Calculated properties

triclinic CuSeO$_{4}$ (space group P$\bar{1}$), F incorporated on the O sublattice (site 2 of 4), 1/24 substitution by PBEsol => maximum atom-resolved spin moment 0.608 μB
monoclinic Y$_{2}$ZnMnO$_{6}$ (space group C2/m), AFM stacking of FM (010) layers by HSE06 => maximum atom-resolved spin moment 2.920 μB
β-RbCrCl$_{3}$ by HSE06 => maximum atom-resolved spin moment 3.716 μB
Sc2Co3Ga (space group R-3m), Er substituting for Sc, 1 in 8 by PBEsol => maximum atom-resolved spin moment 2.605 μB
CuAgCoBr4 (space group I-4), +3% uniaxial strain along [110] by SOGGA => maximum atom-resolved spin moment 2.272 μB, energy difference ΔE with respect to the unstrained lattice 1.161 meV/atom, uniaxial normal stress (compression negative) 0.511 GPa
hexagonal La$_{3}$FeInS$_{7}$ (space group P6$_{3}$) by r²SCAN (remark: not the ground state) => maximum atom-resolved spin moment 3.474 μB
rhombohedral SrMnO$_{3}$ (space group R$\bar{3}$c) by r²SCAN (remark: not the ground state) => maximum atom-resolved spin moment 2.578 μB; vs measured: SrMnO3 (cubic, Pm-3m): ordered moment = 2.6 μB (for Mn, 77 K)
trigonal Sr$_{3}$VSi$_{2}$O$_{8}$ (space group P$\bar{3}$m1) by BEEF-vdW => maximum atom-resolved spin moment 2.577 μB
rhombohedral KFeO$_{3}$ (space group R3) by BEEF-vdW => maximum atom-resolved spin moment 2.267 μB
cubic Fr$_{2}$MoAgCl$_{6}$ (space group Fm$\bar{3}$m) by PBEsol => maximum atom-resolved spin moment 2.147 μB, VRH Poisson's ratio 0.343, v$_{L}$ (polycrystal) 3.058 km s⁻¹, aggregate shear-wave velocity V$_{S}$ 1.496 km s⁻¹, Θ$_{D}$ (elastic) 166.4 K
trigonal BaIrPtO$_{6}$ (space group P312), +1% (0001) biaxial strain by HSE06 => maximum atom-resolved spin moment 1.466 μB, energy difference ΔE with respect to the unstrained lattice 2.043 meV/atom, mean biaxial stress (tension positive) 2.300 GPa
triclinic SrCa$_{2}$CuF$_{8}$ (space group P$\bar{1}$) by LDA+U => maximum atom-resolved spin moment 0.735 μB